At the HSE06 level, monoclinic GaAgTe2O8 [C2/m, No. 12] (cell parameters taken from AgInTe2O8) shows a lowest q = 0 optical phonon frequency ν_opt (minus sign if imaginary) of 29.19 cm⁻¹.